{"formula": "RbSr2NF2", "sg": "P-3m1", "xc": "r²SCAN+rVV10", "cell volume V [Å³]": 116.7, "number of atoms in the cell": 6, "volume per atom [Å³]": 19.45}
{"formula": "SrMg2Si2O7", "sg": "C2/c", "xc": "r2SCAN meta-GGA", "cell volume [Å³]": 1203, "number of atoms in the cell": 96}
{"formula": "titanium niobium oxide TiNb3O6", "sg": "R-3", "xc": "r²SCAN+U", "unit cell volume (hexagonal axes) [Å³]": 786.0, "number of atoms in the cell": 60}
{"formula": "aluminium antimonide", "xc": "DFT (PBE)", "unit cell volume [Å³]": 242.1, "number of atoms in the cell": 8}
{"formula": "yttrium disilicide", "sg": "Fm-3m", "xc": "HSE06 hybrid DFT", "volume of the conventional unit cell [Å³]": 283.7, "number of atoms in the cell": 12}
{"formula": "Ca2SbH", "sg": "P4/nmm", "xc": "WC", "unit-cell volume [Å³]": 177.6, "number of atoms in the cell": 8}
{"formula": "TaFe4Au intermetallic", "sg": "F-43m", "xc": "r2SCAN meta-GGA", "unit cell volume [Å³]": 322.3, "number of formula units Z": 4, "volume per atom [Å³]": 13.43}
{"formula": "LaFeSnO5", "sg": "Pc", "xc": "r²SCAN+U+rVV10", "volume of the conventional unit cell (Z = 4) [Å³]": 418.2}
{"formula": "Co5Ni intermetallic", "sg": "P-62m", "xc": "r²SCAN+rVV10", "conventional cell volume (Z = 1) [Å³]": 63.00}
{"formula": "ordered Hf0.75Zr0.25Se0.75Te1.25", "sg": "P3m1", "xc": "optPBE-vdW", "cell volume [Å³]": 359.2, "number of atoms in the cell": 12}
{"formula": "B2NSb", "sg": "R3m", "xc": "PET-MAD-S 1.6 (machine-learned potential)", "volume of the unit cell (hexagonal axes) [Å³]": 148.4, "number of formula units Z": 3}
{"formula": "barium yttrium silver selenide BaYAgSe3", "sg": "P21/m", "xc": "r²SCAN+rVV10", "unit cell volume (12 atoms) [Å³]": 331.1, "volume per atom [Å³]": 27.59}